Within r2SCAN+rVV10, Immm Nb3B4(001) on Fd-3m LaMg2(111) is found to have a work of separation of 2.75 J/m², a shortest distance across of 2.81 Å and a contact potential of 1.14 eV. Within r2SCAN+rVV10, F3 Pb1 Tl1 (space group Pnma, No. 62) is found to have a net moment of 0.00 μB/atom.